First-principles data

We ran r2SCAN+rVV10 on HgNF (P2_1/c, no. 14) and found that its volume of the unit cell is 238.1 Å³ and its number of atoms in the cell is 12.